First-principles data

compound, symmetry, case, method, remark, result
SrCu₃Mn₄O₁₂, "Im-3, #204", -, PBEsol+DMFT at 600 K, -, "magnetic ions' share of the states at the poorer edge of the gap by DMFT, taken as 0 if there is no gap or a wide band sets it 28 %"
Ba₄BiTe₂Br, "I4/mmm, #139", -, HSE06 hybrid DFT, -, volume 43.6 Å³/atom
Nb2O2(SO4)3, Pna21, "C on O's site, site 4a at 0.21 0.47 0.04", DD-RSH-CAM, -, transition level above valence band (-1/-2) 6.46 eV; transition level below conduction band (-1/-2) 0.63 eV
LaAu₃F₁₂, "R-3c, #167", -, r2SCAN meta-GGA, -, theoretical least direct gap with spin-orbit coupling 2.69 eV
CsCdCmSe₃, "Cmcm, #63", -, r²SCAN+rVV10, -, mean electron effective mass 2.10 m_e
VPd3Pt4, I4/mmm, -, r2SCAN meta-GGA, -, states at the Fermi level 1.23 per eV per atom
AgAsO₃, "P-1, #2", (001) slab, r2SCAN meta-GGA, -, surface energy 0.29 J/m2
Pt6CuSb, P4/mmm, P4/mmm order with 67% unlike pairs, r2SCAN meta-GGA, doubtful, density of states within about 0.4 eV of the Fermi level 0.720 states/eV per atom; energy relative to the Fm-3m order -5.422 meV/atom
Fe₄Pd₅Pt₄, "I4/m, #87", -, r²SCAN with spin–orbit coupling, -, magnetic hardness parameter 1.01; bound on the energy product 222 kJ/m³; spin magnetisation 1.06 T
LiInO₂, "R-3m, #166", -, DFT (PBEsol), -, volume 10.9 Å³/atom
Pd₆AlBi, "P4/mmm, #123", -, r2SCAN meta-GGA, -, elastic constant (C11) 213 GPa; elastic constant (C12) 136 GPa; elastic constant (C13) 133 GPa; elastic constant (C33) 213 GPa; elastic constant (C44) 65.8 GPa; elastic constant (C66) 66.5 GPa
TaVO4, P21/c, "(11-1) surface, ending in O over TaVO2, from the bulk band edges", r²SCAN+U, -, surface ionization energy 6.13 eV